Simulation summary

MgFeIr2 (space group Fm-3m) | r2SCAN | conventional cell volume (16 atoms) 223.0 Å³ | volume per atom 13.94 Å³
Ta2Pt2S6TeSe (space group Cm) | HSE06 | conventional cell volume 523.2 Å³ | number of formula units Z 2
Pb6SSe2Te3 (space group C2/m) | GFN1-xTB (tight binding) | conventional cell volume (Z = 2) 656.7 Å³
Fe2Pt3Co2 (space group C2/m) | PBEsol | conventional cell volume (Z = 2) 180.4 Å³ | volume per atom 12.89 Å³
VPtSi (space group P63/mmc) | r2SCAN | conventional cell volume 85.84 Å³ | number of atoms in the cell 6 | volume per atom 14.31 Å³
CuInSTe (space group I212121) | r2SCAN | conventional cell volume (16 atoms) 408.5 Å³ | volume per atom 25.53 Å³
Ti2W2C3 (space group C2/m) | PET-MAD-S 1.6 (machine-learned potential) | conventional cell volume 157.0 Å³ | number of atoms in the cell 14
GdTiO2S (space group P4/mmm) | MACE-MPA-0 (machine-learned potential) | conventional cell volume 73.45 Å³ | number of formula units Z 1